First-principles data

- CsCuSe in Cmcm, no. 63: r2SCAN meta-GGA unit cell volume 416.8 Å³, number of atoms in the cell 12